Computed values

* InAsS in Pnma, (001) surface: r²SCAN+rVV10 valence band maximum below the vacuum level 5.51 eV
* C<sub>7</sub>H<sub>7</sub>MgNO<sub>6</sub> in No. 15: r²SCAN+rVV10 formation energy relative to the convex hull 145 meV per atom, cohesive energy per atom 5.12 eV/atom, density 1.87 g/cm³
* NiPd8Ag2 in C2/m: DFT (r2SCAN) electric field gradient V<sub>zz</sub> at Ni 2.20 ×10²¹ V/m², η<sub>Q</sub>(Ni) 0.99, Ni NQCC (absolute value) 8.61 MHz, highest NQR transition frequency for Ni 4.96 MHz, electric field gradient V<sub>zz</sub> at Ag -0.89 ×10²¹ V/m², η<sub>Q</sub>(Ag) 0.13
* orpiment (As<sub>2</sub>S<sub>3</sub>), sulfur-on-arsenic antisite defect, Wyck. 4e, frac. coords [0.1, 0.31, 0.23]: hybrid DFT (HSE06) charge-state transition level (+/-) referenced to the VBM 1.35 eV, charge-state transition level (+/-) under the CBM 1.37 eV
* Li<sub>4</sub>O<sub>8</sub>Re<sub>3</sub> in No. 166: DFT (r2SCAN) magnitude of the Re spin magnetic moment with spin-orbit coupling 0.47 μ_B
* Ga (010) on a HfO<sub>2</sub> (−111) (baddeleyite type) substrate: r²SCAN+rVV10 separation between the metal and substrate slabs 1.77 Å
* Au<sub>6</sub>HfTi in No. 25: DFT (r2SCAN) V/N 17.5 Å3/atom
* BeMgTe<sub>2</sub> (110) surface in No. 122, Te termination above MgBe: r²SCAN+rVV10 Δz of surface Te (positive away from the slab center) 0.15 Å
* Ca<sub>8</sub>Ir in No. 225: PET-OMat-S (machine-learned potential) V/N 38.8 Å3/atom
* Er<sub>2</sub>Rh<sub>3</sub>Si in No. 166: DFT (r2SCAN) F<sub>vib</sub>(50 K) 28 meV per atom, F<sub>vib</sub>(100 K) 23 meV per atom, F<sub>vib</sub>(200 K) 1 meV per atom, F<sub>vib</sub>(298 K) -32 meV per atom, F<sub>vib</sub>(600 K) -176 meV per atom, F<sub>vib</sub>(1000 K) -427 meV per atom
* Ga2Al2As3Sb in Cmm2: MACE-MPA-0 (machine-learned potential) Debye temperature Θ<sub>D</sub> from the average sound velocity 289.6 K
* Ag<sub>3</sub>Au<sub>6</sub>Ga in No. 11: DFT (r2SCAN) bare plasma frequency ω<sub>pl</sub> 6.27 eV, RMS Fermi velocity 9.67 ×10⁵ m/s, ρ<sub>0</sub> × λ 12.7 ×10⁻¹⁶ Ω m², min. plasma freq. 5.82 eV, largest principal value of ω<sub>p</sub> 6.64 eV, ρλ along the most favorable axis 11.4 ×10⁻¹⁶ Ω m²